First-principles data

We ran PBEsol+SOC on Ba2UMnS2O4 (space group I4/mmm) (remark: doubtful: the cell and its end members may not have kept one structure) and found that its E_mix (ref. Ba2UMnO6 and Ba2UMnS6, both Fm-3m) is 62.21 meV per atom.